{"formula": "Rh6NiAl5", "sg": "Cmmm", "xc": "r2SCAN", "remark": "other calculations of this phase find no net moment", "total magnetic moment [μB/formula unit]": 1.62}
{"formula": "Sr5V3O13", "sg": "P-3", "xc": "r2SCAN+U", "total magnetic moment [μB/formula unit]": 0.00}
{"formula": "MnCu14Al", "sg": "P4/mmm", "xc": "PBEsol", "remark": "another spin order may be lower", "total magnetic moment [μB/formula unit]": 4.08}
{"formula": "Bi2NiO6", "sg": "P4_2/mnm", "xc": "HSE06", "total magnetic moment [μB/formula unit]": 0.00}
{"formula": "Ti3Re2In2", "sg": "I4/mmm", "xc": "r2SCAN", "total magnetic moment [μB/formula unit]": 0.00}
{"formula": "Al3BO6", "sg": "Pmn2_1", "xc": "r2SCAN+U", "total magnetic moment [μB/formula unit]": 0.00}
{"formula": "ScHfCu4", "sg": "P4/mmm", "xc": "PBEsol", "total magnetic moment [μB/formula unit]": 0.00}
{"formula": "Th4Ru3", "sg": "I-43d", "xc": "r2SCAN", "total magnetic moment [μB/formula unit]": 0.00}
{"formula": "Y3Co3Ru", "sg": "Cmcm", "xc": "r2SCAN", "total magnetic moment [μB/formula unit]": 0.00}
{"formula": "RbLiFe2O4", "sg": "P-62c", "xc": "r2SCAN", "total magnetic moment [μB/formula unit]": 0.00}
{"formula": "ThAgAsO", "sg": "R-3m", "xc": "r2SCAN", "total magnetic moment [μB/formula unit]": 0.00}
{"formula": "C22H36F8I2N2O2", "sg": "P-1", "xc": "r2SCAN+rVV10", "total magnetic moment [μB/formula unit]": 0.00}
{"formula": "Ra2CrF6", "sg": "I4/mmm", "xc": "r2SCAN+U", "remark": "the magnetic order is undecided", "total magnetic moment [μB/formula unit]": 4.00}
{"formula": "Rb2TlNbSe4", "sg": "I-42m", "xc": "r2SCAN+rVV10", "total magnetic moment [μB/formula unit]": 0.00}
{"formula": "Gd2OS2", "sg": "P2_1/c", "xc": "r2SCAN", "remark": "other calculations of this phase find no net moment", "total magnetic moment [μB/formula unit]": 14.0}
{"formula": "Cd3Al2Se6", "sg": "R3", "xc": "r2SCAN+rVV10", "total magnetic moment [μB/formula unit]": 0.00}